We ran DFT-PBEsol on AlGa3P2N2 (I4/mmm) and found that its conventional cell volume (16 atoms) is 208.4 Å³ and its volume per atom is 13.02 Å³. When SrMgPtGe2 (I-4m2) is calculated with PET-MAD-S 1.6 (machine-learned potential), the unit cell volume (Z = 2) is 204.9 Å³ and the volume per atom is 20.49 Å³. When ordered Mg0.75Cd0.25Se0.5Te0.5 (Pmmm, orthorhombic) is calculated with DFT (r2SCAN), the volume of the conventional unit cell (8 atoms) is 192.5 Å³. We ran r2SCAN+rVV10 on Tl3TaSe3S (R3m) and found that its unit cell volume (hexagonal axes) is 718.1 Å³ and its number of atoms in the cell is 24. When Tl2SnO3 (Pnma) is calculated with DFT (r2SCAN), the volume of the conventional unit cell is 420.0 Å³ and the number of formula units Z is 4. We ran PET-MAD-S 1.6 (machine-learned potential) on Rb2InBiBr6 (R3, rhombohedral) and found that its unit cell volume (hexagonal axes, Z = 3) is 1192 Å³ and its volume per atom is 39.75 Å³. We ran PBE+U on Li2MnV3O10 (Pm, monoclinic) and found that its cell volume (16 atoms) is 200.8 Å³ and its volume per atom is 12.55 Å³. When TaWZr2C4 (P2/m, monoclinic) is calculated with OFR2, the volume of the unit cell (8 atoms) is 93.36 Å³. We ran DFT-PBEsol on K2AgBr3 (P-3m1) and found that its cell volume (Z = 1) is 180.4 Å³. We ran r2SCAN+rVV10 on Ni2CuAl (P4/mmm, tetragonal) and found that its conventional cell volume (Z = 1) is 44.42 Å³ and its volume per atom is 11.11 Å³. We ran DFT (r2SCAN) on YCd4O(BO3)3 (Cm, monoclinic) and found that its unit cell volume is 428.4 Å³ and its number of formula units Z is 2. When NiCdO4 (Amm2, orthorhombic) is calculated with PBE+D3(BJ), the volume of the conventional unit cell (Z = 2) is 129.5 Å³. When ordered SrZn0.25Hg0.75O2 (R-3m, rhombohedral) is calculated with MACE-MPA-0+D3(BJ) (machine-learned potential), the unit cell volume (hexagonal axes) is 970.9 Å³ and the number of atoms in the cell is 48. We ran DFT (r2SCAN) on HgPt4Te3 (Pm) and found that its unit cell volume (8 atoms) is 186.4 Å³. When ordered Hf0.75Ti0.25C (Pmmm, orthorhombic) is calculated with PET-OMAD-S (machine-learned potential), the unit cell volume is 93.72 Å³ and the number of atoms in the cell is 8. We ran DFT (r2SCAN) on CuRhO2 (P6_3/mmc, hexagonal) and found that its volume of the conventional unit cell is 94.08 Å³ and its number of formula units Z is 2.